Formula  Space group  Method  Result
monoclinic K$_{2}$PaSb$_{2}$Se$_{6}$  C2/m  r2SCAN+rVV10  Pa spin moment magnitude (with SOC) 0.89 μB
tetragonal ZrTi$_{2}$Ta  P4/mmm  DFT (r2SCAN)  Ti spin moment magnitude (with SOC) 1.13 μB
LiTlCe2Br8  P2/m  r2SCAN+U  Ce spin moment magnitude (with SOC) 1.00 μB
orthorhombic W$_{3}$CrB$_{2}$  Fmm2  DFT (r2SCAN)  Cr spin moment magnitude (with SOC) 1.64 μB; spin contribution to the total magnetic moment with SOC 1.59 μB per formula unit
monoclinic CsCrUO$_{6}$  P2$_{1}$/c  r2SCAN+U  Cr spin moment magnitude (with SOC) 0.80 μB
monoclinic Tl$_{2}$Mn$_{3}$Br$_{8}$  C2/m  r2SCAN+U+rVV10  Mn spin moment magnitude (with SOC) 4.54 μB
kusachiite (copper bismuthate)  -  DFT (r2SCAN)  Cu spin moment magnitude (with SOC) 0.61 μB
Tl2Cu(SO4)2·6H2O  P21/c  r2SCAN+U  Cu spin moment magnitude (with SOC) 0.78 μB; spin contribution to the total magnetic moment with SOC 1.00 μB per formula unit
Tl2WOCl5  I4mm  r2SCAN+U+rVV10  W spin moment magnitude (with SOC) 0.32 μB
monoclinic Ce$_{4}$TiO$_{4}$Te$_{4}$  C2/m  DFT (r2SCAN)  Ce spin moment magnitude (with SOC) 0.85 μB; Ti spin moment magnitude (with SOC) 0.25 μB; spin contribution to the total magnetic moment with SOC 3.96 μB per formula unit
monoclinic Tl$_{2}$MnV$_{2}$Te$_{6}$  C2/m  r2SCAN+rVV10  Mn spin moment magnitude (with SOC) 3.86 μB; V spin moment magnitude (with SOC) 2.11 μB; Te spin moment magnitude (with SOC) 0.15 μB; spin contribution to the total magnetic moment with SOC 7.39 μB per formula unit
monoclinic Na$_{3}$MnNp$_{2}$Te$_{6}$  C2/m  r2SCAN+rVV10  Mn spin moment magnitude (with SOC) 4.50 μB; Np spin moment magnitude (with SOC) 3.47 μB; spin contribution to the total magnetic moment with SOC 11.77 μB per formula unit